Within r2SCAN meta-GGA, Nb2W3Mo4 (P-3m1, No. 164) (-1% (0001) biaxial strain) is found to have a strain normal to the (0001) plane of 1.043 %.

Within r2SCAN meta-GGA, MgCaO2 (R-3m, No. 166) (-1.6% (0001) biaxial strain) is found to have a strain normal to the (0001) plane of 0.747 %.

K2NaBi (P63/mmc, No. 194) (-1% (0001) biaxial strain) was studied in HSE06 hybrid DFT, where its strain normal to the (0001) plane equals 0.477 %.

Within rev-vdW-DF2, MnS2 (P63mc) (-1.2% biaxial strain in the (0001) plane) is found to have a strain normal to the (0001) plane of 2.503 %.

AuZn5 (P-62m, No. 189) (-1.5% (0001) biaxial strain) was studied in r2SCAN meta-GGA, where its strain normal to the (0001) plane equals 1.602 %.

Within r2SCAN meta-GGA, Ca2SSe (R-3m) (-0.75% biaxial strain in the (0001) plane) is found to have a strain normal to the (0001) plane of 0.518 %.

Hf2VS6 (R-3, No. 148) (-1.5% (0001) biaxial strain) was studied in rev-vdW-DF2, where its strain normal to the (0001) plane equals 0.760 %.